When CuHg2BSe4 [I-4] is calculated with r²SCAN, harmonic, at constant volume, the harmonic heat capacity at 298 K by r2SCAN is 183.2 J/(mol K).
When HgAg2GeSe3S [P1, no. 1] is calculated with r²SCAN+rVV10, harmonic, at constant volume, the harmonic heat capacity at 298 K by r2SCAN is 189.6 J/(mol K).